crystal & symmetry & system & method & remark & result \\
\hline
diamond cubic elemental silicon & Fd$\bar{3}$m & substitutional lead impurity, in the growth that favours it most & r2SCAN with HSE06 band edges & - & ΔE$_{f}$(q = +1) with the Fermi energy at the VBM 1.46 eV; ΔE$_{f}$(q = 0) with the Fermi energy at the VBM 1.37 eV \\
Ac$_{2}$ScVO$_{6}$ & P2$_{1}$/c & - & r2SCAN+U & - & m$_{h}$* (4° from c*) 12 m₀; hole mass 4° off the a-axis 17 m₀; hole effective mass along b 20 m₀ \\
YPt$_{5}$Al$_{2}$ & I4/mmm & - & r²SCAN & - & phonon cutoff energy 48 meV \\
Zr$_{2}$NbRh & P4/mmm & (1 1 0) surface, 7.0 Å film & PET-OMAD-S (machine-learned potential) & - & surface energy γ 1.7 J/m^2 \\
CdI2-type vanadium dibromide & P$\bar{3}$m1 & 2D sheet, 4 layers & r2SCAN+D3(BJ) & not the ground state & cleavage energy 0.3 J/m^2 \\
Zr$_{4}$InN$_{2}$ & Cmcm & - & r²SCAN & - & plasma frequency ω$_{p}$ 3.20 eV; √⟨v_F²⟩ 4.26 ×10⁵ m/s; bulk resistivity × electron mean free path 21.8 ×10⁻¹⁶ Ω m²; lowest Drude plasma frequency 2.28 eV; maximum Drude plasma frequency 4.34 eV; ρλ product along the best axis 12.3 ×10⁻¹⁶ Ω m² \\
niobium oxydibromide & C2 & - & r2SCAN+rVV10 & - & specific heat c$_{v}$ at 298 K 0.331 J/g·K \\
C7H3NO4Pb & P21/c & - & r2SCAN+rVV10 & - & zz component of the Pb electric-field-gradient tensor in its principal axis system 6.26 ×10²¹ V/m²; η$_{Q}$(Pb) 0.98; zz component of the N electric-field-gradient tensor in its principal axis system -7.85 ×10²¹ V/m²; η$_{Q}$(N) 0.25; magnitude of the N quadrupole coupling constant 3.88 MHz; highest-frequency N NQR line 3.15 MHz \\
Al$_{2}$TiO$_{5}$(010) deposited on SrZrN$_{2}$(10$\bar{1}$4) & - & - & r2SCAN+rVV10 with HSE06 band edges & - & valence band offset ΔE$_{v}$ (positive if lower in SrZrN$_{2}$) -2.82 eV; conduction band offset ΔE$_{c}$ (positive if lower in SrZrN$_{2}$) 0.75 eV \\
defect chalcopyrite zinc aluminum selenide & - & at 600 K & r²SCAN & - & cubic anharmonic force as a percentage of the harmonic force at classical thermal displacements 25; percentage share of four-phonon interactions in the scattering of heat-conducting phonons 14; percentage of lattice thermal conductivity from wave-like tunnelling 2 \\
scheelite-type CaMoO4 & I41/a & +2.25% shear strain between [110] and [001] & vdW-DF2 & - & harmonic mean of the directional hole effective masses 2.359 m₀; total energy per atom referenced to zero strain 0.752 meV/atom; shear component of the stress tensor 0.768 GPa \\
SbP2O6F & C2/c & - & r²SCAN & - & electron occupation of the 5s subshell per antimony atom 1.7; occupied Sb 5s band centre relative to the VBM -5.45 eV; electron occupation of the 5p subshell per antimony atom 1.2; occupied Sb 5p band centre relative to the VBM -4.59 eV; electron occupation of the 3p subshell per phosphorus atom 1.1; occupied P 3p band centre relative to the VBM -6.38 eV \\